DFT results

Formula  Space group  Case  Theory  Remark  Result
Li8TcO6  R-3  -  r2SCAN shifted to the HSE06 gap  -  direct absorption onset at α = 1 μm⁻¹ 3.64 eV; computed E<sub>onset</sub> − E<sub>g</sub> 0.13 eV; direct absorption onset at α = 10 μm⁻¹ 5.51 eV; linear absorption coefficient (direct transitions, 589 nm) 0.00 per μm; ideal PCE at 0.5 μm absorber thickness (direct transitions only) 0.8 %
SmGaSb2  C2221  (151) surface  r2SCAN+rVV10  -  surface energy σ 0.9 J/m2
Pt<sub>8</sub>Hf  I4/mmm  -  PBEsol  -  DOS within ~0.2 eV of E<sub>F</sub> 0.907 states/eV per atom; shear modulus (VRH average) 97.69 GPa; aggregate Young's modulus Y (VRH) 261.6 GPa; elastic stiffness constant C<sub>11</sub> 415.5 GPa; elastic stiffness constant C<sub>12</sub> 172.4 GPa; elastic stiffness constant C<sub>13</sub> 225.7 GPa
Nb<sub>5</sub>Si<sub>3</sub>  I4/mcm  temp. 600 K  r²SCAN  metallic, and in good metals electrons carry most of the heat; by r2SCAN, their part is 29 W/(m K) at 300 K; the lattice part leaves out scattering by electrons, so may be too high  κ<sub>L</sub>,a 6.3 W m⁻¹ K⁻¹; b-axis lattice thermal conductivity 6.3 W m⁻¹ K⁻¹; c-axis phonon thermal conductivity k<sub>ph</sub> 5.9 W m⁻¹ K⁻¹